Calculated properties

compound  space group  functional  result
La2IrCu3Ga4  P-4m2  DFT-r2SCAN  La 5d projected DOS at the Fermi level (states/eV per La atom) 0.89; La 4f projected DOS at the Fermi level (states/eV per La atom) 0.079; Ir 5d projected DOS at the Fermi level (states/eV per Ir atom) 0.66; Cu 3d projected DOS at the Fermi level (states/eV per Cu atom) 0.14; Ga 4s projected DOS at the Fermi level (states/eV per Ga atom) 0.040; Ga 4p projected DOS at the Fermi level (states/eV per Ga atom) 0.51
PdZnIn  I4/mmm  DFT-r2SCAN  Pd 4d projected DOS at the Fermi level (states/eV per Pd atom) 0.21; Zn 3d projected DOS at the Fermi level (states/eV per Zn atom) 0.008; In 5s projected DOS at the Fermi level (states/eV per In atom) 0.070; In 5p projected DOS at the Fermi level (states/eV per In atom) 0.40
Lu2TlC  P6_3/mmc  DFT-r2SCAN  Lu 5d projected DOS at the Fermi level (states/eV per Lu atom) 0.34; Lu 4f projected DOS at the Fermi level (states/eV per Lu atom) 0.003; Tl 6s projected DOS at the Fermi level (states/eV per Tl atom) 0.028; Tl 6p projected DOS at the Fermi level (states/eV per Tl atom) 0.66; C 2p projected DOS at the Fermi level (states/eV per C atom) 0.066
BaAg2Au  R-3m  DFT-r2SCAN  Ba 5d projected DOS at the Fermi level (states/eV per Ba atom) 0.66; Ag 4d projected DOS at the Fermi level (states/eV per Ag atom) 0.039; Au 5d projected DOS at the Fermi level (states/eV per Au atom) 0.091
BaCaMg2  P4/mmm  DFT-r2SCAN  Ba 5d projected DOS at the Fermi level (states/eV per Ba atom) 1.02; Ca 3d projected DOS at the Fermi level (states/eV per Ca atom) 0.79
Sc4Sb3P  Cmmm  DFT-r2SCAN  Sc 3d projected DOS at the Fermi level (states/eV per Sc atom) 0.20; Sb 5s projected DOS at the Fermi level (states/eV per Sb atom) 0.001; Sb 5p projected DOS at the Fermi level (states/eV per Sb atom) 0.10; P 3p projected DOS at the Fermi level (states/eV per P atom) 0.055
Y6Pt5Au  Cmmm  DFT-r2SCAN  Y 4d projected DOS at the Fermi level (states/eV per Y atom) 0.56; Pt 5d projected DOS at the Fermi level (states/eV per Pt atom) 0.22; Au 5d projected DOS at the Fermi level (states/eV per Au atom) 0.095
Zr5InBi3  P6_3/mcm  DFT-r2SCAN  Zr 4d projected DOS at the Fermi level (states/eV per Zr atom) 0.60; In 5s projected DOS at the Fermi level (states/eV per In atom) 0.016; In 5p projected DOS at the Fermi level (states/eV per In atom) 0.13; Bi 6s projected DOS at the Fermi level (states/eV per Bi atom) 0.013; Bi 6p projected DOS at the Fermi level (states/eV per Bi atom) 0.093
SrCaGe2  Pmc21  DFT-r2SCAN  Sr 4d projected DOS at the Fermi level (states/eV per Sr atom) 0.44; Ca 3d projected DOS at the Fermi level (states/eV per Ca atom) 0.28; Ge 4s projected DOS at the Fermi level (states/eV per Ge atom) 0.025; Ge 4p projected DOS at the Fermi level (states/eV per Ge atom) 0.18
Ni7Ge  Fm-3m  DFT-r2SCAN  Ni 3d projected DOS at the Fermi level (states/eV per Ni atom) 0.88; Ge 4s projected DOS at the Fermi level (states/eV per Ge atom) 0.038; Ge 4p projected DOS at the Fermi level (states/eV per Ge atom) 0.16
Pd15CuBi4  P4/mmm  DFT-r2SCAN  Pd 4d projected DOS at the Fermi level (states/eV per Pd atom) 0.29; Cu 3d projected DOS at the Fermi level (states/eV per Cu atom) 0.10; Bi 6s projected DOS at the Fermi level (states/eV per Bi atom) 0.024; Bi 6p projected DOS at the Fermi level (states/eV per Bi atom) 0.36
Sr2AuGa3Ge4  P-4m2  DFT-r2SCAN  Sr 4d projected DOS at the Fermi level (states/eV per Sr atom) 0.15; Au 5d projected DOS at the Fermi level (states/eV per Au atom) 0.075; Ga 4s projected DOS at the Fermi level (states/eV per Ga atom) 0.061; Ga 4p projected DOS at the Fermi level (states/eV per Ga atom) 0.14; Ge 4s projected DOS at the Fermi level (states/eV per Ge atom) 0.045; Ge 4p projected DOS at the Fermi level (states/eV per Ge atom) 0.28